Simulation summary

When Zr3Ti5Re [P1] is calculated with r²SCAN, the unit cell volume (9 atoms) is 170.3 Å³.